Simulation summary

MgVO3 (space group Cmcm)
functional: PBEsol+SOC
largest spin moment on one atom: 0.990 μB
largest orbital moment on one atom, in size: 0.013 μB

CaTi(PO4)2 (space group C2/c)
functional: r2SCAN shifted to the HSE06 gap
onset of direct absorption at 1 per μm: 4.43 eV
theoretical onset above band gap: 0.03 eV
onset of direct absorption at 10 per μm: 4.83 eV
direct absorption at 589 nm: 0.00 per μm
efficiency of an ideal solar cell 0.5 μm thick by direct absorption: 0.0 %

Ca2YRh9 (space group No. 166)
functional: r2SCAN meta-GGA
nearest neighbours (Rh–Rh): 2.59 Å
nearest neighbours (Y–Rh): 3.02 Å
nearest neighbours (Ca–Rh): 3.04 Å

Ga2AlAsP4 (space group No. 38)
functional: DFT (PBEsol)
formation energy: -0.17 eV/atom

TmAgSe2 (space group No. 19), V_{Se}, site 4a at 0.23 0.58 0.73
functional: DD-RSH-CAM
remark: further charges may be stable; 4f levels left out
transition level above valence band (+2/0): 1.03 eV
transition level below conduction band (+2/0): 1.26 eV

HgInPSe (space group No. 160)
functional: r2SCAN meta-GGA
density: 6.45 g/cm³
energy above competing phases: 23 meV/atom
cohesive energy: 2.53 eV/atom

amorphous lanthanum zirconium oxide (La0.83Zr0.17O1.585)
functional: r2SCAN+rVV10
remark: a learned potential made the glass; this method failed its lab check; its conductivities tend to be low
Allen-Feldman thermal conductivity (100 K): 0.443 W/(m K)
Allen-Feldman thermal conductivity (150 K): 0.582 W/(m K)
Allen-Feldman thermal conductivity (200 K): 0.671 W/(m K)
Allen-Feldman thermal conductivity (250 K): 0.727 W/(m K)
Allen-Feldman thermal conductivity (400 K): 0.807 W/(m K)
Allen-Feldman thermal conductivity (500 K): 0.829 W/(m K)

CoCrO4 (space group Cmcm)
functional: r2SCAN+U shifted to the HSE06 gap
refractive index at long wavelengths: 2.37
electronic permittivity: 5.62
refractive index at 589 nm: 2.58
birefringence at long wavelengths: 0.098
birefringence at 589 nm: 0.192
onset of direct absorption at 1 per μm: 2.62 eV

YInS3 (space group No. 19)
functional: HSEsol
theoretical least direct gap: 2.77 eV
theoretical band gap with spin-orbit coupling: 2.76 eV
density: 4.66 g/cm³

LaY2Sc2 (space group No. 127)
functional: r2SCAN meta-GGA
energy above hull: 109 meV/atom
cohesive energy: 3.94 eV/atom
density: 4.34 g/cm³

Cs3Rb2PuF9 (space group No. 164)
functional: r2SCAN+U
energy above hull: 55 meV/atom
density: 4.31 g/cm³

Al5P3As2 (space group No. 5)
functional: DFT (PBEsol)
formation energy: -0.52 eV/atom

strontium hydride bromide (space group No. 129), p-type transport
functional: r2SCAN with spin–orbit coupling
highest power factor over relaxation time (with a coefficient of at least 100 microvolt per K, 300 K): 5.2 ×10¹⁰ W/(m K² s)

HoPtAs (space group P63/mmc)
functional: r2SCAN meta-GGA
resistivity times mean free path along worst axis: 45.9 ×10⁻¹⁶ Ω m²

BaRh2Mg3 (space group No. 191)
functional: r2SCAN+SOC
volume: 22.1 Å³/atom

VCrP4 (space group No. 8)
functional: r2SCAN meta-GGA
states at the Fermi level per eV per atom of its element (V 3d): 0.33
states at the Fermi level per eV per atom of its element (Cr 3d): 0.35
states at the Fermi level per eV per atom of its element (P 3p): 0.031